DFT results

Within DFT-PBEsol, Ta4Mo2ZnGa3 (Amm2) is found to have a volume of the unit cell of 315.1 Å³ and a number of atoms in the cell of 20.
Mn2SnAs2 (P-3m1) was studied in r2SCAN+rVV10, where its volume of the unit cell equals 108.0 Å³ and its number of formula units Z equals 1.
La2Pd2In (P4/mbm) was studied in r2SCAN+rVV10, where its volume of the unit cell equals 244.4 Å³ and its number of atoms in the cell equals 10.
AgBiTe (C2/c) was studied in HSE12, where its volume of the unit cell equals 738.0 Å³ and its number of atoms in the cell equals 24.
Within r2SCAN+rVV10, VWB4 (Pmma) is found to have a volume of the unit cell (Z = 2) of 99.00 Å³.
YNi4P2 (P42/mnm) was studied in DFT-r2SCAN, where its volume of the unit cell equals 178.2 Å³ and its number of atoms in the cell equals 14.
galena (PbS) was studied in r2SCAN+rVV10, where its volume of the unit cell equals 208.7 Å³ and its number of atoms in the cell equals 8.
VCoSi (Pnma) was studied in PET-OMAD-S (machine-learned potential), where its volume of the unit cell equals 139.9 Å³ and its number of atoms in the cell equals 12.
Rh2GaB2 (I4/mmm) was studied in r2SCAN-L, where its volume of the unit cell equals 112.2 Å³, its number of atoms in the cell equals 10 and its volume per atom equals 11.22 Å³.
Within DFT-PBE, LiAg2Al (P4/mmm) is found to have a volume of the unit cell (4 atoms) of 64.01 Å³ and a volume per atom of 16.00 Å³.
MgCu (P4mm) was studied in PET-OMAD-S (machine-learned potential), where its volume of the unit cell equals 93.04 Å³, its number of formula units Z equals 3 and its volume per atom equals 15.51 Å³.
Mo2BC (Cmcm) was studied in DFT-r2SCAN, where its volume of the unit cell (Z = 4) equals 165.3 Å³.
TiPtCu (P-6m2) was studied in PET-OMAD-S (machine-learned potential), where its volume of the unit cell equals 42.44 Å³ and its number of atoms in the cell equals 3.
Within DFT-r2SCAN, TlBa2TaO6 (I4/m) is found to have a volume of the unit cell of 299.0 Å³, a number of atoms in the cell of 20 and a volume per atom of 14.95 Å³.
Within DFT-PBE, w-BN (P63mc) is found to have a volume of the unit cell (4 atoms) of 23.84 Å³.
NaAgLuF5 (C2221) was studied in DFT-r2SCAN, where its volume of the unit cell equals 450.9 Å³ and its number of formula units Z equals 4.